Simulation summary

According to r2SCAN, Zr5Ga2C3 (R-3m) has a mean Bader charge on zirconium atoms of 1.73 e, a mean Bader charge on gallium atoms of -1.10 e and a mean Bader charge on carbon atoms of -2.15 e. At the r2SCAN level, Rh₄GeSb₃ (Pm) shows a formation energy from the elements of -0.54 eV atom⁻¹. At the HSE06 + SOC level, the ZnS₀.₃₇₅Se₀.₁₈₇₅Te₀.₄₃₇₅/Zn₀.₈₁₂₅Cd₀.₁₈₇₅S₀.₇₅Te₀.₂₅ heterojunction, (001) orientation, at the in-plane lattice constant of GaAs shows a conduction band offset of Zn₀.₈₁₂₅Cd₀.₁₈₇₅S₀.₇₅Te₀.₂₅ with respect to ZnS₀.₃₇₅Se₀.₁₈₇₅Te₀.₄₃₇₅ of -0.405 eV, a valence band offset of ZnS₀.₃₇₅Se₀.₁₈₇₅Te₀.₄₃₇₅ with respect to Zn₀.₈₁₂₅Cd₀.₁₈₇₅S₀.₇₅Te₀.₂₅ of 0.340 eV, a theoretical band gap of ZnS₀.₃₇₅Se₀.₁₈₇₅Te₀.₄₃₇₅ of 2.089 eV and a theoretical band gap of Zn₀.₈₁₂₅Cd₀.₁₈₇₅S₀.₇₅Te₀.₂₅ of 2.023 eV. According to HSE06, NaIrPbH₆ (F4̄3m) has a theoretical band gap of 2.94 eV. At the r2SCAN level, Sr2MgPt2Sn3 (Cm) shows a V/N of 24.6 Å³/atom. According to PBEsol, GeSi₃ (Pmma) (+1% strain applied along the [100] axis) has an energy relative to the unstrained structure of 0.961 meV/atom and a tension-positive uniaxial stress of 1.494 GPa. At the MACE-MPA-0+D3(BJ) (machine-learned potential) level, a freestanding sheet of Ca₂PbI₆ (P3̄1m) (layer number N = 1) shows a cleavage energy of 0.18 J/m^2. According to r2SCAN, YbZn₂As₂ (P3̄m1) has a fraction of incident sunlight absorbed by an opaque specimen of 65 %, a luminous transmittance T_lum for a 10 nm thin film of 49 %, a width of the hyperbolic region of 0.00 eV and a ⟨ε2^inter⟩ (800–2500 nm) of 7.3. At the r2SCAN level, a FeCo₃(001) slab (P4/mmm) (terminated by Fe over Co and, on the other side, terminated by Co over Co and Co) shows a mean surface excess energy per unit area of 2.54 J/m^2 and an average isotropic surface stress (positive = tensile) of 1.8 N/m. In the lab, KSnS4 (P21/c) shows a density of 2.95 g/cm³ (monoclinic, calculated from the measured cell, X-ray). According to r2SCAN+rVV10, KSnS4 (P21/c) has a shear modulus G of 12.6 GPa, a Young's modulus (Y) of 32.1 GPa, a Poisson's ratio of 0.27, a D_calc of 2.97 g/cc, a bulk modulus B of 21.2 GPa and a universal anisotropy index A^U of 1.5. According to r2SCAN with HSE06 band edges, a lithium dopant on a magnesium site in MgSc₂S₄ (Fd3̄m) has a number of unpaired electrons (q = 0) of 1 and a number of unpaired electrons (q = -1) of 0.00. In experiments on AlP (zincblende, F-43m), the smallest direct gap is 3.58 eV (300 K). According to PBEsol, AlP (P4₂/mnm) has a theoretical Eg (direct) of 1.736 eV. At the r2SCAN+rVV10 level, Rb2TlGe2Cl7 (C2/m) shows a hole eff. mass (a direction) of 0.19 m₀, a mh* along b of 0.19 m₀ and a hole effective mass mh* normal to the (001) plane of 26 m₀. At the r2SCAN level, ErAgW₂O₈ (C2/m) shows a formation energy from the elements of -2.49 eV atom⁻¹. According to r2SCAN, CuInGa (F-43m) has a mean Bader charge on copper atoms of -0.46 e, a mean Bader charge on indium atoms of 0.38 e and a mean Bader charge on gallium atoms of 0.07 e. At the r2SCAN level, TaNb6Ni6 (R-3m) shows a ρλ figure of merit along the worst transport axis of 17.0 ×10⁻¹⁶ Ω m² and a degree of spin polarization of the current of 1 %. According to HSE06, LaZn₂P₂ (I4/mmm) (at the lattice parameters of LaCu₂P₂) has a lowest optical-branch frequency at the BZ center (negative for an imaginary mode) of 107.4 1/cm. According to HSE06, Ce₂VO₂Se₂ (C2/m) has a theoretical Eg^dir of 2.13 eV. At the r2SCAN level, Ca₃AuO (Pm3̄m) shows a theoretical Eg^SOC of 0.00 eV. At the PBEsol+U level, La2ZnIrO6 (P21/c) shows a frequency ω of the strongest infrared-active mode of 559 1/cm, an intensity of the strongest IR band of 1073 km/mol, a total infrared absorption intensity of 8685 km/mol and a highest LO frequency of the IR-active modes of 633 1/cm. At the LDA+U level, AgCuGa2O4 (P-6m2) shows a lowest optical-branch frequency at the BZ center (negative for an imaginary mode) of 43.21 1/cm. According to r2SCAN+rVV10, (NH₄)₄(CO₃)(HCO₃)₂·H₂O (Fmm2) has an average Bader volume of C of 3.4 Å3, an average Bader volume of H of 2.2 Å3, an average Bader volume of O of 16.4 Å3 and an average Bader volume of N of 15.2 Å3. According to r2SCAN, MnFe₁₄Co (Cmmm) has a D_calc of 7.83 g/cc, an energy relative to competing phases of 41 meV/atom, a cohesive energy (E_coh) of 4.58 eV atom⁻¹ and a total DOS at the Fermi energy of 0.60 per eV per atom. At the r2SCAN level, a LaBi₁₀CuTa₄O₂₈(110) slab (P1) (remark: perhaps lowered by a distortion) shows a surface energy of 0.67 J/m^2. In experiments on ZnF2 (P42/mnm), the band gap is 7.0 eV. According to HSE06, rutile ZnF₂ has a theoretical band gap of 6.16 eV. According to r2SCAN, CrMnFe₆ (R3̄m) has a mean Bader charge on chromium atoms of 0.47 e, a mean Bader charge on manganese atoms of 0.29 e and a mean Bader charge on iron atoms of -0.13 e. According to r2SCAN+rVV10, KSrBr₃ (R3̄) has an energy above the hull (EAH) of 47 meV/atom, a cohesive energy (E_coh) of 3.68 eV atom⁻¹ and a D_calc of 3.19 g/cc. At the r2SCAN+rVV10 level, AgSn₂As₃ (Cc) shows a mean Ag on-site force constant of 74 N/m, a mean Sn on-site force constant of 150 N/m and a mean As on-site force constant of 139 N/m. According to r2SCAN, CaMgZnF₆ (P3̄1c) (300 K) has a size of cubic forces relative to harmonic forces in per cent for classical thermal motion of 22, a percentage of the inverse lifetime of heat-carrying phonons due to four-phonon collisions of 8 and a percentage contribution of tunneling to thermal conductivity of 11. According to r2SCAN+rVV10, a Li₂Ge(OH)₆(101̄2) slab (P3̄) has a surface energy of 0.46 J/m^2. According to r2SCAN, ScAl₃C₃ (P6₃/mmc) has a Kurtz–Perry effective second-harmonic generation coefficient dKP of 0.00 pm/V and a largest nonlinear optical coefficient d with fundamental and second harmonic polarised in the same direction of 0.00 pm/V. According to r2SCAN+D3(BJ), Zr₃S₂Se₄ (R3) (-2% strain applied along the [0001] axis) has an average strain perpendicular to the loading direction of 0.130 %.